amorphous La40O60, Mg-for-La substitution, mean over sites, Fermi level at the valence band's top, against hcp Mg and double hcp La; r²SCAN (remark: the same calculation in HSE06 failed its lab check; a learned potential made the glass); formation energy (charge 0) 4.56 eV; formation energy (charge -1) 4.77 eV
TaNb2W4Cu in #166; HSE12s; density of states within about 0.2 eV of the Fermi level 0.473 states/eV per atom
GaSb(110)/CdZnTe2(112) [zincblende (110)] interface; r²SCAN+rVV10; work of separation 1.00 J/m²; shortest distance across 2.63 Å; interface dipole -0.04 eV
SmTl in #221, (1 0 0)-oriented surface, terminated by a half-occupied layer of Sm, with Tl beneath; r²SCAN; work function 2.53 eV
SrMgGe in #62; r²SCAN; bulk over shear modulus 1.26; longitudinal sound speed 4.76 km/s; transverse sound speed 2.96 km/s; mean sound speed 3.26 km/s; Debye temperature 329 K; minimum lattice thermal conductivity 0.68 W/(m K)
SrW2O6 in C2/m, (001) surface, ending in half a plane of Sr over 3 O; r²SCAN+U; surface energy 0.79 J/m²
Sr2IrPdIn4 in #38; r²SCAN; reflectance (450 nm) 48 %; reflectance (550 nm) 46 %; reflectance (633 nm) 55 %; reflectance (650 nm) 56 %
Sn2Se3 in P-3m1; r²SCAN+rVV10; mean Bader basin volume (Sn) 19.8 Å³; mean Bader basin volume (Se) 30.3 Å³